With PBEsol+DMFT, we obtain for the (10-10) surface of N3RuTa2 (No. 189) (4.4 Å thick film) an electronic heat capacity coefficient γ of 21.450 mJ/(mol K²).

With r²SCAN, we obtain for Mg12Pd7Sr2 (No. 174) an energy above hull of 21 meV/atom, a cohesive energy of 3.03 eV/atom, a states at Fermi level of 0.32 per eV per atom, an unenhanced Sommerfeld coefficient of 16.0 mJ/(mol K²) and a density of 4.68 g/cm³.